{"formula": "Sn2Cd3Se2Te3", "sg": "Imm2", "xc": "LDA", "D(E) averaged from about 0.2 eV below to about 0.2 eV above EF [states/eV per atom]": 0.185}
{"formula": "cubic SnRu2Zr", "sg": "Fm-3m", "case": "biaxially strained by -0.5% in the (001) plane", "xc": "r²SCAN", "D(E) averaged from about 0.2 eV below to about 0.2 eV above EF [states/eV per atom]": 0.084, "strain energy [meV per atom]": 1.032, "mean biaxial stress (tension positive) [GPa]": -2.010}
{"formula": "orthorhombic ZnCuPt2", "sg": "Cmmm", "xc": "HSE06", "D(E) averaged from about 0.2 eV below to about 0.2 eV above EF [states/eV per atom]": 0.275, "average band velocity magnitude at EF [10⁵ m/s]": 9.168, "Hill-averaged shear modulus GH [GPa]": 65.62, "Young's modulus (Voigt–Reuss–Hill average) [GPa]": 176.6, "Poisson's ratio (Voigt–Reuss–Hill average)": 0.346, "polycrystalline longitudinal elastic wave velocity vl [km/s]": 4.242}
{"formula": "tetragonal Nb2C", "sg": "P42/mnm", "xc": "SCAN", "D(E) averaged from about 0.2 eV below to about 0.2 eV above EF [states/eV per atom]": 0.511}